DFT results

Task: estimate the r2SCAN with HSE06 band edges result for a substitutional Mg impurity at the Cu site in Cu₂ZnSiSe₂S₂ [C2, no. 5] (under the most favorable growth conditions for the defect).
Answer: charge-state +1 formation energy (EF at the VB maximum) 0.07 eV, charge-state 0 formation energy (EF at the VB maximum) 2.10 eV and charge-state -1 formation energy (EF at the VB maximum) 4.51 eV

Task: estimate the r2SCAN+rVV10 with HSE06 band edges result for a Sr interstitial in antiperovskite Sr₃SnO (under the most favorable growth conditions for the defect) (remark: further charges may be stable).
Answer: charge-state +2 formation energy (EF at the VB maximum) 4.63 eV, charge-state +1 formation energy (EF at the VB maximum) 4.79 eV and charge-state 0 formation energy (EF at the VB maximum) 4.95 eV

Q: What does r2SCAN+rVV10 with HSE06 band edges give for an In interstitial in indium(III) bromide [R3̄, no. 148] (under the most favorable growth conditions for the defect) (remark: further charges may be stable)?
A: The charge-state +3 formation energy (EF at the VB maximum) is -5.10 eV, the charge-state +2 formation energy (EF at the VB maximum) is -3.36 eV, the charge-state +1 formation energy (EF at the VB maximum) is -1.52 eV, the charge-state 0 formation energy (EF at the VB maximum) is 1.71 eV and the charge-state -1 formation energy (EF at the VB maximum) is 4.87 eV.

Q: What does r2SCAN with HSE06 band edges give for Tb on Sr's site in Sr2VN3 [C2/c] (site 8f at 0.25 0.11 0.42, in the growth that favours it most) (remark: further charges may be stable)?
A: The charge-state +1 formation energy (EF at the VB maximum) is -1.77 eV and the charge-state 0 formation energy (EF at the VB maximum) is 0.73 eV.

Q: What does r2SCAN with HSE06 band edges give for a substitutional Tl impurity at the Pb site in Pb₆B₁₀O₂₁ [P1̄, no. 2] (2i site at (0.34, 0.14, 0.7), under the growth conditions most favorable for the defect)?
A: The charge-state +1 formation energy (EF at the VB maximum) is -0.28 eV, the charge-state 0 formation energy (EF at the VB maximum) is 1.11 eV and the charge-state -1 formation energy (EF at the VB maximum) is 2.22 eV.

Task: estimate the r2SCAN with HSE06 band edges result for a substitutional Pb impurity at the Bi site in BaBiBS₄ [C2/m, no. 12] (under the most favorable growth conditions for the defect).
Answer: charge-state +1 formation energy (EF at the VB maximum) -0.50 eV and charge-state -1 formation energy (EF at the VB maximum) 1.30 eV

Q: What does r2SCAN+rVV10 with HSE06 band edges give for a substitutional F impurity at the Te site in ordered CdTe₀.₂₅Se₀.₇₅ [P4̄3m, no. 215] (under the most favorable growth conditions for the defect) (remark: further charges may be stable)?
A: The charge-state +1 formation energy (EF at the VB maximum) is 0.07 eV, the charge-state 0 formation energy (EF at the VB maximum) is 1.46 eV and the charge-state -1 formation energy (EF at the VB maximum) is 2.96 eV.

Task: estimate the r2SCAN with HSE06 band edges result for an Ag antisite on the Zn site in AgZn₃InS₅ [P1, no. 1] (Wyckoff site 1a, (x, y, z) = (0.5, 0.34, 0.01), atomic chemical potentials minimizing the defect formation energy) (remark: further charges may be stable).
Answer: charge-state 0 formation energy (EF at the VB maximum) 0.81 eV and charge-state -1 formation energy (EF at the VB maximum) 1.44 eV

Task: estimate the r2SCAN+rVV10 with HSE06 band edges result for Li on Zn's site in Mg3ZnTe4 [P-43m] (in the growth that favours it most) (remark: further charges may be stable).
Answer: charge-state +1 formation energy (EF at the VB maximum) 1.37 eV, charge-state 0 formation energy (EF at the VB maximum) 0.98 eV and charge-state -1 formation energy (EF at the VB maximum) 1.46 eV

Q: What does r2SCAN with HSE06 band edges give for F in an interstitial position in hafnon (hafnium silicate) (under the most favorable growth conditions for the defect) (remark: further charges may be stable)?
A: The charge-state +1 formation energy (EF at the VB maximum) is 1.88 eV, the charge-state 0 formation energy (EF at the VB maximum) is 3.67 eV and the charge-state -1 formation energy (EF at the VB maximum) is 6.01 eV.

Q: What does r2SCAN with HSE06 band edges give for Cu on Ge's site in wurtzite-stannite Cu2CdGeS4 [Pmn21] (in the growth that favours it most)?
A: The charge-state -3 formation energy (EF at the VB maximum) is 5.83 eV.

Q: What does r2SCAN with HSE06 band edges give for a substitutional As impurity at the N site in alpha-silicon nitride (Wyckoff 6c, x = 0.0, y = 0.69, z = 0.04, in the chemical potential limit that most favors the defect) (remark: further charges may be stable)?
A: The charge-state -3 formation energy (EF at the VB maximum) is 20.47 eV and the charge-state -4 formation energy (EF at the VB maximum) is 26.28 eV.

Q: What does r2SCAN with HSE06 band edges give for a substitutional N impurity at the O site in clinopyroxene zinc metasilicate [C2/c, no. 15] (Wyckoff site 8f, x = 0.14, y = 0.47, z = 0.47, optimal growth conditions for forming this defect)?
A: The charge-state +1 formation energy (EF at the VB maximum) is 1.51 eV, the charge-state 0 formation energy (EF at the VB maximum) is 2.65 eV and the charge-state -1 formation energy (EF at the VB maximum) is 5.01 eV.

Q: What does r2SCAN with HSE06 band edges give for a substitutional Sn impurity at the In site in ordered In₀.₇₅Al₀.₂₅N [Cm, no. 8] (2a site (0.49, 0, 0.49), in equilibrium with the host's decomposition products) (remark: further charges may be stable; Its formation energy is below zero at every Fermi level, so either the crystal takes up this defect in bulk, or a competing phase that would limit it isn't listed)?
A: The charge-state +1 formation energy (EF at the VB maximum) is -1.55 eV and the charge-state 0 formation energy (EF at the VB maximum) is -0.15 eV.

Task: estimate the r2SCAN with HSE06 band edges result for a substitutional Cl impurity at the O site in La₆WO₁₂ [R3̄, no. 148] (Wyckoff site 18f, x = 0.04, y = 0.86, z = 0.89, optimal growth conditions for forming this defect).
Answer: charge-state +1 formation energy (EF at the VB maximum) -1.50 eV and charge-state 0 formation energy (EF at the VB maximum) 2.17 eV

Task: estimate the r2SCAN with HSE06 band edges result for a vacant O site in strontium selenite [P2₁/m, no. 11] (2e position (0.83, 0.25, 0.89), grown under conditions most conducive to this defect) (remark: further charges may be stable).
Answer: charge-state +2 formation energy (EF at the VB maximum) -2.35 eV, charge-state +1 formation energy (EF at the VB maximum) -0.91 eV and charge-state 0 formation energy (EF at the VB maximum) 1.05 eV